First-principles data

* CaRhBi2 (space group P4/nmm): r²SCAN+rVV10 interband ε2 (0.5 eV) 34, interband ε2 (0.75 eV) 25, interband ε2 (1 eV) 46, interband ε2 (1.25 eV) 22, interband ε2 (1.5 eV) 15, interband ε2 (2 eV) 15
* AuInSn2 (space group Cmcm): r2SCAN interband ε2 (0.5 eV) 114, interband ε2 (0.75 eV) 87, interband ε2 (1 eV) 80, interband ε2 (1.25 eV) 57, interband ε2 (1.5 eV) 44, interband ε2 (2 eV) 25